Simulation summary

1. Y3GeTe2 [I4/mmm]: r²SCAN net moment per formula unit 0.00 μB
2. BiInS2 [R-3m]: r2SCAN+rVV10 net moment per formula unit 0.00 μB
3. Sc2Fe3Ir [P6_3/mmc]: r²SCAN net moment per formula unit 6.39 μB
4. CsNaY3(O2)F9 [Amm2]: r2SCAN+rVV10 net moment per formula unit 0.00 μB
5. Y2NiPtO6 [P2_1/c]: r2SCAN+U net moment per formula unit 2.0 μB
6. Ta4W2ReB2 [Cmmm]: r²SCAN net moment per formula unit 0.00 μB
7. In2Al3As5 [Imm2]: r2SCANh net moment per formula unit 0.00 μB
8. FeSn4 [Cmme]: r²SCAN net moment per formula unit 0.00 μB
9. Fe2CoIr6 [P-31m]: HSE06 (remark: another spin order may be lower) net moment per formula unit 8.80 μB
10. MnAl2Sb2(PO4)6 [R-3]: r2SCAN+U net moment per formula unit 5.00 μB
11. Y6Al3S14 [P3]: r²SCAN net moment per formula unit 0.97 μB
12. FeBi6O12 [R-3]: PBEsol (remark: another spin order may be lower) net moment per formula unit 2.72 μB